Simulation summary

- UIr2 (space group Fd-3m): r2SCAN states at the Fermi level 1.34 per eV per atom
- Cl12Cs4GeSb2 (space group R-3m): r2SCAN+rVV10 quadrupole coupling size (Sb) 86.6 MHz, highest NQR line (Sb) 26.0 MHz